Simulation summary

1. Co$_{2}$Ni (Immm, orthorhombic): DFT (r2SCAN) magnetization M 1.45 μB/atom
2. MgZnSnF6 (P312), holes: HSE06 + SOC thermopower S with 1e+18 carriers/cm³ at 900 K 737 uV/K, thermopower S with 1e+19 carriers/cm³ at 900 K 539 uV/K, thermopower S with 1e+20 carriers/cm³ at 900 K 343 uV/K, thermopower S with 1e+21 carriers/cm³ at 900 K 165 uV/K